At the HSE06 with spin–orbit coupling level, conduction electrons in BiInS2 (space group R-3m) shows a Seebeck coefficient at 300 K (doping 1e+18 per cm³) of -1 μV/K, a Seebeck coefficient at 300 K (doping 1e+19 per cm³) of -1 μV/K, a Seebeck coefficient at 300 K (doping 1e+20 per cm³) of -1 μV/K and a Seebeck coefficient at 300 K (doping 1e+21 per cm³) of -1 μV/K.

At the HSE06 with spin–orbit coupling level, conduction electrons in Ca2GaNbO6 (space group C2/m) shows a Seebeck coefficient at 300 K (doping 1e+18 per cm³) of -544 μV/K, a Seebeck coefficient at 300 K (doping 1e+19 per cm³) of -351 μV/K, a Seebeck coefficient at 300 K (doping 1e+20 per cm³) of -189 μV/K and a Seebeck coefficient at 300 K (doping 1e+21 per cm³) of -83 μV/K.